| Formula | Method | Remark | Separated-electrode WF [eV] | Work of separation W_sep without relaxation [J m⁻²] |
|---|---|---|---|---|
| a-Al2O3 with a Nb3Pt metal gate | r²SCAN | a learned potential made the glass | 3.868 | 2.732 |
| a-Al2O3 with a HfPt metal gate | r²SCAN | a learned potential made the glass | 3.692 | 3.289 |
| largely disordered Au3Cr on amorphous ZrO2 with 2 O/nm² between them | r²SCAN | a learned potential made the glass | 5.392 | 2.695 |